DFT results

compound & space group & theory & result \\
\hline
tetragonal NiPt$_2$Zn$_3$ & P4/mmm & r²SCAN & average Ni Bader charge -0.23 e; average Pt Bader charge -0.67 e; average Zn Bader charge 0.52 e \\
monoclinic La$_8$FeAg$_2$ & C2/m & r²SCAN & average La Bader charge 0.65 e; average Fe Bader charge -1.69 e; average Ag Bader charge -1.76 e \\
monoclinic ScPt$_6$Cu$_5$ & P2/m & r²SCAN & average Sc Bader charge 1.67 e; average Pt Bader charge -0.57 e; average Cu Bader charge 0.35 e \\
tetragonal Sr$_3$ScIn$_4$ & P4/mmm & r²SCAN & average Sr Bader charge 1.26 e; average Sc Bader charge 1.37 e; average In Bader charge -1.29 e \\
tetragonal LaPd$_8$Ga$_4$ & I4/mmm & r²SCAN & average La Bader charge 1.64 e; average Pd Bader charge -0.43 e; average Ga Bader charge 0.45 e \\
tetragonal BaTiRuP$_2$ & I$\bar{4}$m2 & r²SCAN & average Ba Bader charge 1.33 e; average Ti Bader charge 1.48 e; average Ru Bader charge -0.35 e; average P Bader charge -1.23 e \\
orthorhombic Sr$_2$VMoO$_6$ & Cmme & r2SCAN+U & average Sr Bader charge 1.63 e; average V Bader charge 2.18 e; average Mo Bader charge 2.38 e; average O Bader charge -1.30 e \\
rhombohedral AgHgTeI & R3m & r2SCAN+rVV10 & average Ag Bader charge 0.28 e; average Hg Bader charge 0.21 e; average Te Bader charge -0.15 e; average I Bader charge -0.34 e \\